Calculated properties

When CaSnSe₂ (#141) is calculated with r2SCAN+rVV10, the unit cell volume is 424.8 Å³, the number of atoms in the cell is 16 and the volume per atom is 26.55 Å³.
When chalcopyrite CuAlSe₂ is calculated with rev-vdW-DF2, the volume of the unit cell (16 atoms) is 350.7 Å³.
We ran BLYP on ZrIr₂In (#139) and found that its conventional cell volume (8 atoms) is 146.1 Å³.
When Zn3S2Se (P3m1) is calculated with r2SCAN meta-GGA, the volume of the conventional unit cell (12 atoms) is 246.9 Å³.